Computed values

TiTaZrAl5 (P4/mmm)
functional: PET-OMat-S (machine-learned potential)
unit cell volume (Z = 1): 136.0 Å³

A15 Mo3Ga (Pm-3n)
functional: DFT-PBE
unit cell volume: 122.7 Å³
number of atoms in the cell: 8

GaVO4 (I4_1md)
functional: DFT-r2SCAN
conventional cell volume: 235.9 Å³
number of atoms in the cell: 24

MgZrGa6 (P4/mmm)
functional: optB86b-vdW
unit cell volume: 138.9 Å³
number of formula units Z: 1
volume per atom: 17.37 Å³